Within r²SCAN+rVV10, InPd₂Te₃ (P-3m1) is found to have a formation energy per atom of -0.4 eV per atom. Ni₃W (Pm-3n) was studied in rev-vdW-DF2, where its formation energy per atom equals -0.1 eV per atom. Within r²SCAN+U, BaO₄Ti₂ (P2₁/m) is found to have a formation energy per atom of -3.2 eV per atom. Li₄N₆PbSnSr₃ (Cm) was studied in r²SCAN+rVV10 (remark: doubtful: it includes the strain energy of another functional's geometry), where its formation energy per atom equals -0.5 eV per atom. Al₆O₁₀ (C2/m) was studied in DFT-r2SCAN, where its formation energy per atom equals -3.0 eV per atom. Ba2CuAgGe6 (Amm2) was studied in DFT (LDA), where its formation energy per atom equals -0.4 eV per atom. rhombohedral Lu₆MoO₁₂ was studied in DFT-PBEsol, where its formation energy per atom equals -3.3 eV per atom. Within DFT-PBEsol, ReVB2 (Amm2) is found to have a formation energy per atom of -0.6 eV per atom. MoO (Pm-3m) was studied in DFT-r2SCAN, where its formation energy per atom equals -1.4 eV per atom. CaLaTe₂ (P4/mmm) was studied in vdW-DF-cx (remark: doubtful: it includes the strain energy of another functional's geometry), where its formation energy per atom equals -1.6 eV per atom. Mg₉Y₁₁Zn₄ (Cmmm) was studied in DFT-r2SCAN, where its formation energy per atom equals -0.2 eV per atom. CoF₉Pd₂ (C2) was studied in r²SCAN+U, where its formation energy per atom equals -1.7 eV per atom. AgCu₂LiSe₄Zr (P-42m) was studied in DFT-PBEsol, where its formation energy per atom equals -0.7 eV per atom. CoLa₂TeZn (P4/mmm) was studied in r²SCAN+rVV10, where its formation energy per atom equals -0.7 eV per atom. MgO₃Zr (R3c) was studied in DFT-r2SCAN, where its formation energy per atom equals -3.4 eV per atom. Within DFT-r2SCAN, Pt₃Rh₄Zn (C2/m) is found to have a formation energy per atom of -0.1 eV per atom. Within DFT-PBEsol, O₂Zr (C2/m) is found to have a formation energy per atom of -3.4 eV per atom. In experiments on O2Zr (phase not stated), the formation enthalpy is -1100.8 kJ/mol (298 K). Within MACE-MPA-0 (a learned potential that was trained on PBE), at its own relaxed structure and not DFT's, O₄Os (C2/c) is found to have a formation energy per atom of -0.9 eV per atom. In the lab, it shows a formation enthalpy of -386 kJ/mol (298 K). Within r²SCAN+U, FeO₈W₂Y (P-1) is found to have a formation energy per atom of -2.5 eV per atom. Within DFT-r2SCAN, Mg3Pt12Sb (P4/mmm) is found to have a formation energy per atom of -0.5 eV per atom. Within DFT-r2SCAN, Ca2InGa (P4/mmm) is found to have a formation energy per atom of -0.5 eV per atom. Within DFT-r2SCAN, rocksalt CaTe (Fm-3m) is found to have a formation energy per atom of -1.9 eV per atom. Measurements on it find a formation enthalpy of -263.6 kJ/mol (B1, 298.15 K). Within r²SCAN+U+rVV10, Cu2WO4 (P-1) is found to have a formation energy per atom of -1.4 eV per atom. Within DFT-r2SCAN, MgZr2Zn6 (P6/mmm) is found to have a formation energy per atom of -0.3 eV per atom.